Computed values

Within r2SCAN meta-GGA, BiMnHf (space group P4/nmm, No. 129) is found to have a maximum atomic magnetic moment μ_max of 3.64 Bohr magnetons, a spontaneous magnetization of 0.00 T, a spin polarization ratio at the Fermi energy (absolute value) of 0.00 % and a ferromagnetic stabilization energy relative to the lowest competing magnetic order of -4.2 meV per magnetic atom.

Within r2SCAN meta-GGA, Os₇U₄Si₆ (space group Im-3m, No. 229) is found to have a maximum atomic magnetic moment μ_max of 1.45 Bohr magnetons and a spin polarization ratio at the Fermi energy (absolute value) of 5 %.

Within r2SCAN+U+rVV10, V₈MgCs₂Si₁₆O₄₆ (space group P1, No. 1) (remark: the magnetic order is undecided) is found to have a maximum atomic magnetic moment μ_max of 1.68 Bohr magnetons, a spontaneous magnetization of 0.00 T, a spin polarization ratio at the Fermi energy (absolute value) of 0.00 % and a ferromagnetic stabilization energy relative to the lowest competing magnetic order of -15 meV per magnetic atom.

Mn₄Li₂KRbAs₄ (space group Cm, No. 8) was studied in r2SCAN meta-GGA, where its maximum atomic magnetic moment μ_max equals 3.94 Bohr magnetons, its spontaneous magnetization equals 0.00 T and its ferromagnetic stabilization energy relative to the lowest competing magnetic order equals -362 meV per magnetic atom.

Within r2SCAN+rVV10, CoCu₂Se₃ (space group Cm, No. 8) (remark: the magnetic order is undecided) is found to have a maximum atomic magnetic moment μ_max of 2.11 Bohr magnetons, a spontaneous magnetization of 0.00 T, a spin polarization ratio at the Fermi energy (absolute value) of 1 % and a ferromagnetic stabilization energy relative to the lowest competing magnetic order of -26 meV per magnetic atom.

Within r2SCAN+U, FeMg₄O₅ (space group I4/m, No. 87) is found to have a maximum atomic magnetic moment μ_max of 3.42 Bohr magnetons, a spontaneous magnetization of 0.00 T and a ferromagnetic stabilization energy relative to the lowest competing magnetic order of -34 meV per magnetic atom.

Co₂MnScSi₂ (space group P2₁/m, No. 11) was studied in r2SCAN meta-GGA, where its maximum atomic magnetic moment μ_max equals 3.58 Bohr magnetons, its spontaneous magnetization equals 0.00 T, its spin polarization ratio at the Fermi energy (absolute value) equals 0.00 % and its ferromagnetic stabilization energy relative to the lowest competing magnetic order equals -31 meV per magnetic atom.

CoH₆C₄O₆ (space group P2₁/c, No. 14) was studied in r2SCAN+U+rVV10, where its maximum atomic magnetic moment μ_max equals 2.61 Bohr magnetons, its spontaneous magnetization equals 0.00 T and its ferromagnetic stabilization energy relative to the lowest competing magnetic order equals -7 meV per magnetic atom.